Simulation summary

- rhombohedral ordered Cd0.2Hg0.2Zn0.6S in R3m, no. 160: GGA-PBEsol cell volume (hexagonal axes, 30 atoms) 644.2 Å³